Calculated properties

At the r²SCAN with HSE06 band edges level, S_{As} in boron subarsenide (B6As) (under the most favorable growth conditions for the defect) shows a midgap formation energy of 1.21 eV.
At the r²SCAN level, the calcium nickel rhodium carbide CaNiRh2C in P4/mmm shows a bulk modulus B of 180 GPa.
At the r²SCAN+U level, the magnesium manganese gallium oxide MgMn2GaO6 in P1 shows an rms displacement of Mg along the a axis at 298 K of 0.068 Å, a Mg rms displacement from equilibrium along b, ⟨u_b²⟩^(1/2), at 298 K of 0.067 Å, a u_rms of Mg along c at 298 K of 0.070 Å, an rms displacement of Mn along the a axis at 298 K of 0.055 Å, a Mn rms displacement from equilibrium along b, ⟨u_b²⟩^(1/2), at 298 K of 0.056 Å and a u_rms of Mn along c at 298 K of 0.057 Å.
According to r²SCAN, L21 Ni2CuSn has a plasma frequency ωp of 6.85 eV, an RMS Fermi velocity of 6.76 ×10⁵ m/s and a ρ0 × λ of 7.12 ×10⁻¹⁶ Ω m².
At the HSE level, CaLa5Si12ON21 in P1 shows a V/N of 12.4 Å3/atom.
At the r²SCAN level, HfNb4Mo5 in P4/mmm shows an average Bader volume per Hf atom of 14.6 Å^3, an average Bader volume per Nb atom of 15.1 Å^3 and an average Bader volume per Mo atom of 18.9 Å^3.
At the r²SCAN+SOC level, Au2SnF8 in P-1 (remark: The undoped crystal's own electrons and holes change the coefficient by 10 μV/K or more up to 10¹⁸ per cm³ at 900 K, and the second set's often at heavier doping and lower temperature too. Those values hang on the gap, and on giving electrons and holes the same relaxation time. r2SCAN usually makes a gap too narrow. HSE06 gives these bands a gap of 3.03 eV; The holes are so heavy that they may hop rather than move in bands, which the calculation assumes) shows an intrinsic σ/τ along the most conductive axis at 900 K of 0.00042 ×10¹⁸ per Ω m s, an undoped σ/τ along the second-best conducting axis at 900 K of 9.6e-05 ×10¹⁸ per Ω m s and a smallest principal value of intrinsic σ/τ at 900 K of 3.1e-05 ×10¹⁸ per Ω m s.
According to HSE, AgB2S4O16 in P-1 has an ε_inf of 2.58, a refr. index of 1.61, a Δn of 0.207, a normal-incidence reflectivity from ε∞ of 0.054 and a high-frequency polarizability α∞ of 24.6 Å³ per formula unit.
At the GGA-PBEsol level, CuHg2AlSe4 in I-4 shows a V/N of 24.7 Å3/atom.
At the PBEsol+DMFT level, ordered Pd2Ge0.5Si0.5 in P4/mmm shows a max. long-lived d moment (PM state) of 0.011 Bohr magnetons, a largest unscreened (instantaneous) d-shell local moment of 0.756 Bohr magnetons and a mass enhancement factor of 1.021.
According to r²SCAN+SOC, electrons in MgBeTe2 in P-4m2 has a thermoelectric power at 900 K and a carrier density of 1e+18 cm⁻³ of -679 μV/K, a thermoelectric power at 900 K and a carrier density of 1e+19 cm⁻³ of -481 μV/K, a thermoelectric power at 900 K and a carrier density of 1e+20 cm⁻³ of -287 μV/K and a thermoelectric power at 900 K and a carrier density of 1e+21 cm⁻³ of -125 μV/K.
At the PBEsol+SOC level, La3PbC in Pm-3m shows a phonon energy at 50% accumulation of the 77 K electrical resistivity of 7.9 meV.
At the LDA level, NbCo2Cu intermetallic in Fm-3m (in the unit cell of NbCo2Al) shows a N(E) within ~0.2 eV of EF of 0.448 states/eV per atom, an average Fermi velocity of 3.217 10⁵ m/s and a largest on-site spin moment of 0.000 Bohr magnetons.
At the GGA-PBEsol level, the niobium nitride Nb4N3 in R-3m shows an elastic constant C33 of 431.9 GPa, an elastic constant C44 of 132.9 GPa, a Poisson's ratio (Hill) of 0.309, a longitudinal sound velocity vl (polycrystalline) of 7.388 km s⁻¹, a speed of sound (shear waves, polycrystal) of 3.882 km s⁻¹ and a Debye temperature from elastic wave velocities of 568.4 K.
At the DD-RSH-CAM level, Zr_{Ba} in cubic BaZrO3 in Pm-3m shows a (2+/1+) double donor level above the valence band of 4.58 eV, a (2+/1+) double donor level below the conduction band of 1.24 eV, a (1+/0) donor level above the valence band of 5.27 eV, a (1+/0) donor level below the conduction band of 0.54 eV, a (0/1-) acceptor level above the valence band of 5.32 eV and a (0/1-) acceptor level below the conduction band of 0.49 eV.
According to MACE-MPA-0 (machine-learned potential), Sc3Pt2Ga intermetallic in P4/mmm has a lowest q = 0 optical phonon frequency ν_opt (minus sign if imaginary) of 61.75 cm-1.
According to r²SCAN+rVV10 shifted to the HSE06 gap, Sr3CaBr8 in R-3m has a zero-frequency electronic refractive index of 1.75, an ε_inf of 3.05, a n at 589 nm of 1.78, a birefringence Δn at long wavelengths of 0.030, an optical birefringence at 589 nm of 0.031 and an Abbe number (νd) of 35.
According to r²SCAN, LaHfIr2Al intermetallic in I-4m2 has a rigidity modulus of 17.0 GPa, an E-modulus of 49.0 GPa, a transverse contraction ratio of 0.44, a D_calc of 11.7 g/cm^3, a K of 137 GPa and a universal elastic anisotropy (AU) of 3.9.
At the r²SCAN with HSE06 band edges level, Zn_{Ba} in BaZn2Si2O7 in Cmcm (under the most favorable growth conditions for the defect) shows a defect formation energy of the +1 charge state for EF at the valence band edge of 0.64 eV, a defect formation energy of the 0 charge state for EF at the valence band edge of 1.68 eV, a defect formation energy of the -1 charge state for EF at the valence band edge of 6.30 eV and a defect formation energy of the -2 charge state for EF at the valence band edge of 11.05 eV.
At the r²SCAN level, the calcium palladium nitride Ca4PdN in C2/c shows a bulk resistivity times mean free path along the axis where the product is largest of 66.0 ×10⁻¹⁶ Ω m².
According to r²SCAN, CeCo2Ge2 in I4/mmm has an elastic stiffness constant C11 of 199 GPa, an elastic stiffness constant C12 of 61.0 GPa, an elastic stiffness constant C13 of 74.9 GPa, an elastic stiffness constant C33 of 181 GPa, an elastic stiffness constant C44 of 67.7 GPa and an elastic stiffness constant C66 of 67.6 GPa.
At the r²SCAN+SOC level, C12H8ClFN4O7 in P-1 shows a valence-band spin splitting of 0.00 meV, a spin-splitting coefficient αVB of 0.00 eV Å, a conduction-electron spin splitting of 0.00 meV and a spin-splitting parameter α of the conduction band of 0.00 eV Å.
According to r²SCAN, CoGa2Al6 intermetallic in Immm has a V/N of 16.9 Å3/atom.
According to r²SCAN+SOC, Pd9Cu2Au intermetallic in P4/mmm has an Au orbital moment for magnetization along the c axis of 0.007 Bohr magnetons and an orbital contribution to the Au magnetic moment with spins oriented along the a axis of 0.004 Bohr magnetons.